Computed values

According to PBEsol, AlWCN (space group P3m1, No. 156) has a cell volume V of 47.00 Å³ and a number of formula units Z of 1.

According to r²SCAN+rVV10, CsTl5Br6 (space group C2/m, No. 12) has a conventional cell volume of 901.2 Å³, a number of atoms in the cell of 24 and a volume per atom of 37.55 Å³.

At the PBEsol level, Ba3Mg3AsN2H3 (space group R3, No. 146) shows a volume of the unit cell (hexagonal axes, 36 atoms) of 661.6 Å³ and a volume per atom of 18.38 Å³.

At the LAK level, YLuN2 (space group P4/mmm, No. 123) shows a volume of the conventional unit cell of 57.12 Å³ and a number of formula units Z of 1.

According to r²SCAN+U+rVV10, CsMgMoCl6 (space group P312, No. 149) has a unit cell volume (9 atoms) of 278.2 Å³.

According to PBEsol, body-centered tetragonal carbon has a volume of the unit cell (8 atoms) of 47.43 Å³.

According to PBE, ErPrCo12P7 (space group P-6, No. 174) has a cell volume V (Z = 1) of 255.4 Å³ and a volume per atom of 12.16 Å³.

According to HSE06, FeCoSi4 (space group I422, No. 97) has a conventional cell volume (Z = 2) of 140.9 Å³ and a volume per atom of 11.74 Å³.

At the rVV10 level, calcium titanium silicate (space group C2/c, No. 15) shows a conventional cell volume (32 atoms) of 377.6 Å³.

According to PBEsol, YScN2 (space group C2/m, No. 12) has a cell volume of 306.9 Å³ and a number of atoms in the cell of 24.

According to PBE, Sr2LuRuO6 double perovskite has a volume of the unit cell of 272.8 Å³ and a number of formula units Z of 2.

According to r²SCAN+rVV10, MnNbSe4 (space group C2/m, No. 12) has a cell volume V of 266.9 Å³ and a number of formula units Z of 2.

At the PBEsol level, Ag2InGaTe4 (space group I-4, No. 82) shows a cell volume V of 502.3 Å³ and a number of formula units Z of 2.

According to r²SCAN, TiMoCo (space group Imm2, No. 44) has a cell volume V (Z = 2) of 83.28 Å³ and a volume per atom of 13.88 Å³.

At the PBE level, LaMn2NiIn6 (space group Pmmn, No. 59) shows a cell volume of 432.2 Å³ and a number of atoms in the cell of 20.

At the r²SCAN+rVV10 level, SnGe3Te4 (space group P3m1, No. 156) shows a unit cell volume (8 atoms) of 256.8 Å³.

According to PBEsol, AuAlS2 (space group I-42d, No. 122) has a volume of the unit cell (Z = 4) of 326.6 Å³.

According to r²SCAN, Sc5Ag4Tl (space group P4/mmm, No. 123) has a conventional cell volume of 205.4 Å³ and a number of formula units Z of 1.

At the r²SCAN level, r-BN (space group R3m) shows a volume of the unit cell (hexagonal axes, Z = 3) of 55.74 Å³.

According to SG4, CaYCuGa (space group F-43m, No. 216) has a conventional cell volume (16 atoms) of 347.7 Å³.

According to r²SCAN+rVV10, RbBi4Se7 (space group C2/m, No. 12) has a conventional cell volume (48 atoms) of 1565 Å³.

At the r²SCAN level, Sc4N2S3 (space group C2/m) shows a unit cell volume (18 atoms) of 313.9 Å³.

According to MACE-MPA-0 (machine-learned potential), MgZnO2 (space group Ama2, No. 40) has a cell volume of 410.0 Å³, a number of atoms in the cell of 32 and a volume per atom of 12.81 Å³.

At the GFN1-xTB (tight binding) level, W3SnS3Se5 (space group P3m1) (remark: doubtful: it relaxed to a cell whose proportions differ from the given one's by over 8%) shows a unit-cell volume (Z = 1) of 218.2 Å³.